Calculated properties

crystal & space group & functional & remark & result \\
\hline
NbS & P-6m2, hexagonal & rev-vdW-DF2 & - & volume of the conventional unit cell (Z = 1) 31.41 Å³ \\
ZrTaC2 & I41/amd, tetragonal & r2SCAN+rVV10 & - & volume of the conventional unit cell 190.6 Å³; number of formula units Z 4; volume per atom 11.91 Å³ \\
TiCdAl2As4 & I-4, tetragonal & r²SCAN & - & volume of the conventional unit cell 389.8 Å³; number of atoms in the cell 16 \\
Sr2CaTe3 & P-3m1, trigonal & MACE-MPA-0 (machine-learned potential) & - & volume of the conventional unit cell 217.1 Å³; number of formula units Z 1 \\
Sr3Ru2SnO9 & P4/mmm, tetragonal & MACE-MPA-0 (machine-learned potential) & - & volume of the conventional unit cell 195.9 Å³; number of formula units Z 1; volume per atom 13.06 Å³ \\
W4Ni2Rh3Ir7 & P-4m2, tetragonal & r²SCAN & - & volume of the conventional unit cell (Z = 1) 224.3 Å³; volume per atom 14.02 Å³ \\
LiNbTeO6 & R3 & r²SCAN & - & volume of the conventional unit cell (hexagonal axes, 27 atoms) 306.4 Å³; volume per atom 11.35 Å³ \\
C2H6ISb & Pbca, orthorhombic & rVV10 & - & volume of the conventional unit cell 1163 Å³; number of formula units Z 8 \\
CdNi8Co3(PO4)8 & P1, triclinic & r2SCAN+U & - & volume of the conventional unit cell (52 atoms) 576.2 Å³ \\
HfPt5Pb2 & I4/mmm, tetragonal & r²SCAN & - & volume of the conventional unit cell (Z = 2) 293.2 Å³ \\
BaS4O13 & C2/c, monoclinic & r²SCAN & - & volume of the conventional unit cell (Z = 4) 1052 Å³ \\
CsTlO2 & R3m, rhombohedral & SOGGA & - & volume of the conventional unit cell (hexagonal axes) 214.8 Å³; number of atoms in the cell 12 \\
YRuB & P-62m & PET-MAD-S 1.6 (machine-learned potential) & - & volume of the conventional unit cell (Z = 3) 136.9 Å³ \\
ω-Ta & P6/mmm & PET-MAD-S 1.6 (machine-learned potential) & - & volume of the conventional unit cell (3 atoms) 54.71 Å³ \\
In3GaAs2Sb2 & Pmm2 & GGA-PBEsol & - & volume of the conventional unit cell 239.0 Å³; number of formula units Z 1; volume per atom 29.88 Å³ \\
ordered InP0.5Sb0.5 & I-42d, tetragonal & HSE & - & volume of the conventional unit cell (16 atoms) 479.7 Å³ \\
WV3N4 & Cmm2 & r²SCAN & - & volume of the conventional unit cell 142.8 Å³; number of formula units Z 2 \\
Ti2Fe2Ir2AlGa & P-4m2, tetragonal & r²SCAN & - & volume of the conventional unit cell 105.5 Å³; number of formula units Z 1 \\
HfTi4Ru3 & Im-3m, cubic & r²SCAN & - & volume of the conventional unit cell 246.7 Å³; number of formula units Z 2 \\
In4SnTe5 & I4/mmm, tetragonal & GGA-PBEsol & - & volume of the conventional unit cell (20 atoms) 592.4 Å³ \\
SnSi7 & P3m1, trigonal & PET-MAD-S 1.6 (machine-learned potential) & - & volume of the conventional unit cell 174.5 Å³; number of formula units Z 1 \\
Hf4CP4 & I4/mmm & GGA-PBEsol & - & volume of the conventional unit cell 419.4 Å³; number of formula units Z 2; volume per atom 23.30 Å³ \\
YSc3In2N6 & Pmmm, orthorhombic & GGA-PBEsol & - & volume of the conventional unit cell (Z = 1) 146.8 Å³; volume per atom 12.23 Å³ \\
orthorhombic Ag8SiS6 & - & revPBE & it relaxed far from the starting structure & volume of the conventional unit cell (Z = 4) 1293 Å³ \\
La4Hf3ZrO14 & R-3m, rhombohedral & MACE-MPA-0 (machine-learned potential) & - & volume of the conventional unit cell (hexagonal axes) 951.3 Å³; number of atoms in the cell 66 \\
CoC8O4F4·4H2O & P-1, triclinic & r2SCAN+U+rVV10 & - & volume of the conventional unit cell (Z = 1) 268.2 Å³ \\
K2Au2SnS4 & P-1, triclinic & HSEsol & - & volume of the conventional unit cell 485.8 Å³; number of formula units Z 2 \\
CaGa3CmO7 & P21, monoclinic & r²SCAN & - & volume of the conventional unit cell 325.2 Å³; number of atoms in the cell 24 \\
LaPtSn & P-6m2, hexagonal & HSE & - & volume of the conventional unit cell (Z = 1) 74.30 Å³ \\
KBa3Cu8S8 & C2/m, monoclinic & r²SCAN & - & volume of the conventional unit cell 762.0 Å³; number of atoms in the cell 40; volume per atom 19.05 Å³ \\
In2GaAlN4 & I-4, tetragonal & PBE+D3 & - & volume of the conventional unit cell 213.1 Å³; number of atoms in the cell 16; volume per atom 13.32 Å³ \\
Ta2O5 & I4/mmm, tetragonal & GGA-PBEsol & - & volume of the conventional unit cell 263.2 Å³; number of atoms in the cell 14 \\